DFT results

At the r²SCAN level, Mg13Sc2Si (P21/m) shows a volume of the conventional unit cell (Z = 2) of 724.2 Å³.
According to PBEsol, BiO2Tl (I-4m2) has a volume of the conventional unit cell (32 atoms) of 656.6 Å³ and a volume per atom of 20.52 Å³.
At the PET-MAD-S 1.6 (machine-learned potential) level, HfO6Ti2 (C222) shows a unit cell volume of 382.4 Å³ and a number of atoms in the cell of 18.
At the r²SCAN level, La2Cu3Ge (Fmmm) shows a unit cell volume of 1032 Å³, a number of atoms in the cell of 48 and a volume per atom of 21.51 Å³.
According to r²SCAN, hcp elemental silver has a unit cell volume (2 atoms) of 34.83 Å³ and a volume per atom of 17.42 Å³.
According to r²SCAN, AlGeV (P4/nmm) has a volume of the conventional unit cell of 92.16 Å³, a number of atoms in the cell of 6 and a volume per atom of 15.36 Å³.
According to r²SCAN, TiU2 (P6/mmm) has a volume of the conventional unit cell (Z = 1) of 54.39 Å³ and a volume per atom of 18.13 Å³.
At the PBEsol level, GaIn2Lu2N5 (R-3m) shows a unit-cell volume (hexagonal axes, 30 atoms) of 364.3 Å³.
At the PBEsol level, Tl2Al2P2SbAs (Pm) shows a unit cell volume of 209.4 Å³ and a number of atoms in the cell of 8.
According to LDA, GeMgS2 (P63mc) has a unit-cell volume (8 atoms) of 172.4 Å³.
At the PBE level, β-digallium triselenide shows a unit cell volume of 524.8 Å³ and a number of formula units Z of 4.
At the r²SCAN level, ordered In0.75Al0.25As0.75Sb0.25 (Pmm2) shows a cell volume (8 atoms) of 227.3 Å³.
At the HSE06 level, BeMgTe2 (I-42d) shows a unit-cell volume of 440.6 Å³, a number of atoms in the cell of 16 and a volume per atom of 27.54 Å³.
At the rev-vdW-DF2 level, alpha-tin(II) selenide (Pnma) shows a volume of the unit cell (Z = 4) of 218.8 Å³.
At the r2SCAN+SOC level, CuAu-I-type GaSb0.5As0.5 shows a cell volume (4 atoms) of 102.9 Å³.
At the r²SCAN level, Cu2GaInS4 (I-42m) shows a conventional cell volume of 317.1 Å³ and a number of formula units Z of 2.
At the r²SCAN level, As2BaHfO8 (P-3) shows a unit cell volume (Z = 1) of 185.4 Å³.
At the PET-MAD-S 1.6 (machine-learned potential) level, ordered Mg0.5Zn0.5Se (P3m1) shows a cell volume V of 98.18 Å³ and a number of atoms in the cell of 4.
At the r2SCAN+U level, CrO6SrTe (C2) shows a volume of the unit cell of 244.8 Å³ and a number of atoms in the cell of 18.
According to r2SCAN+rVV10, C10H12Se4 (P21/c) has a volume of the unit cell of 610.5 Å³, a number of atoms in the cell of 52 and a volume per atom of 11.74 Å³.
At the AM05 level, H-form phosphorus(V) oxide shows a unit cell volume (hexagonal axes, Z = 6) of 1696 Å³.
At the Stillinger-Weber (force field) level, Cd5S3Te2 (Imm2) shows a cell volume of 563.8 Å³, a number of formula units Z of 2 and a volume per atom of 28.19 Å³.
According to r²SCAN, Ca2PtSe (R-3m) has a cell volume V (hexagonal axes) of 305.8 Å³ and a number of formula units Z of 3.
At the PET-OMat-S (machine-learned potential) level, potassium hexafluoronickelate (Fm-3m) shows a unit-cell volume of 561.6 Å³ and a number of formula units Z of 4.
According to r²SCAN, AgAl3La4 (P4/mmm) has a unit-cell volume of 221.2 Å³ and a number of formula units Z of 1.
At the r2SCAN+rVV10 level, Cd2P3SbSn2 (C2) shows a cell volume V of 436.0 Å³, a number of formula units Z of 2 and a volume per atom of 27.25 Å³.
At the MACE-MPA-0 (machine-learned potential) level, AuCuSn2 (Imm2) shows a unit cell volume (Z = 4) of 347.3 Å³.
According to r²SCAN, S2Sc3Si (P-3m1) has a cell volume of 112.5 Å³, a number of formula units Z of 1 and a volume per atom of 18.75 Å³.
At the HISS level, strontium zinc oxide (Cmcm) shows a volume of the unit cell of 218.1 Å³ and a number of formula units Z of 4.
At the PBEsol level, TaMo (Pm-3m) shows a unit-cell volume (Z = 1) of 32.65 Å³.
At the PET-MAD-S 1.6 (machine-learned potential) level, Y2ScBN4 (I-4m2) shows a unit cell volume of 198.8 Å³ and a number of formula units Z of 2.
At the r²SCAN level, AlCu2Zn4 (Cmmm) shows a unit cell volume of 187.7 Å³, a number of formula units Z of 2 and a volume per atom of 13.41 Å³.